SOGGA11 predicts that LuScMnFe₃C₄ (C2) has a heat of formation of -0.49 eV/atom.